Simulation summary

Crystal & Symmetry & Functional & Remark & Result \\
\hline
CaPd$_{2}$Ge$_{2}$ & I4/mmm & DFT-HSE06 & - & unit-cell volume (10 atoms) 188.4 Å³ \\
Ba$_{2}$Sr$_{2}$CaTi$_{5}$O$_{15}$ & Amm2 & DFT-HSE06 & - & unit-cell volume (50 atoms) 609.5 Å³ \\
CaGe$_{2}$O$_{3}$ & Pnma & r²SCAN+rVV10 & - & unit-cell volume 383.5 Å³; number of formula units Z 4 \\
Ba$_{2}$ZnO$_{2}$Cl$_{2}$ & C2/m & DFT-r2SCAN & - & unit-cell volume (Z = 2) 326.2 Å³ \\
CdZnO2 & R3m & DFT-r2SCAN & - & unit-cell volume (hexagonal axes, 12 atoms) 166.7 Å³; volume per atom 13.89 Å³ \\
chalcopyrite zinc silicon diarsenide & - & DFT-r2SCAN & - & unit-cell volume (16 atoms) 343.4 Å³; volume per atom 21.46 Å³ \\
Ag3AuIn8 & Pm-3m & DFT-r2SCAN & - & unit-cell volume (12 atoms) 288.6 Å³ \\
epsilon-dititanium nitride & P4$_{2}$/mnm & DFT-r2SCAN & - & unit-cell volume 73.62 Å³; number of atoms in the cell 6 \\
PtCo$_{2}$Si$_{2}$ & P4/mbm & DFT-PBEsol & - & unit-cell volume 115.8 Å³; number of formula units Z 2 \\
Zr$_{8}$NbSi$_{7}$O$_{32}$ & I$\bar{4}$ & PBE0 & - & unit-cell volume 958.1 Å³; number of atoms in the cell 96 \\
Cu$_{16}$Ga$_{15}$CrSe$_{24}$S$_{8}$ & P1 & DFT-r2SCAN & - & unit-cell volume (64 atoms) 1341 Å³; volume per atom 20.95 Å³ \\
MgHgSn & P4mm & DFT-r2SCAN & - & unit-cell volume (6 atoms) 138.0 Å³ \\
Sc$_{5}$Ru$_{4}$Zn & P4/mmm & DFT-r2SCAN & - & unit-cell volume (Z = 1) 167.7 Å³ \\
indium sulphide (In$_{2}$S$_{3}$) & Cm & HSE06+D3(BJ) & - & unit-cell volume (Z = 2) 217.8 Å³; volume per atom 21.78 Å³ \\
BaMg$_{6}$Sn$_{4}$ & P$\bar{6}$m2 & DFT-r2SCAN & - & unit-cell volume (11 atoms) 289.0 Å³; volume per atom 26.27 Å³ \\
C$_{12}$H$_{8}$Ag$_{3}$N$_{3}$O$_{7}$ & P$\bar{1}$ & r²SCAN+rVV10 & - & unit-cell volume (Z = 2) 715.4 Å³ \\
SrIn2AsP & Pnma & r²SCAN+rVV10 & - & unit-cell volume (Z = 4) 541.0 Å³ \\
cubic calcium titanium oxide & - & revPBE+D3 & - & unit-cell volume 57.35 Å³; number of formula units Z 1; volume per atom 11.47 Å³ \\
Pt$_{3}$ZrTeSe$_{7}$ & P3m1 & GFN1-xTB (tight binding) & doubtful: it relaxed to a cell whose proportions differ from the given one's by over 8% & unit-cell volume 242.4 Å³; number of atoms in the cell 12 \\
Mn3IrSi & P213 & DFT-PBEsol & - & unit-cell volume (Z = 4) 244.4 Å³ \\
Ba5Sr3Ca8Si8 & Pm & r²SCAN+rVV10 & - & unit-cell volume 759.8 Å³; number of atoms in the cell 24 \\
Na$_{3}$VSe$_{4}$ & I$\bar{4}$2m & r²SCAN+rVV10 & - & unit-cell volume 480.5 Å³; number of atoms in the cell 16 \\
ZrRu2N & P4/nmm & DFT-r2SCAN & doubtful & unit-cell volume 105.7 Å³; number of formula units Z 2 \\
MgCdRh$_{8}$Zn$_{4}$Ge$_{2}$ & I4/mmm & DFT-HSE06 & - & unit-cell volume 443.4 Å³; number of formula units Z 2 \\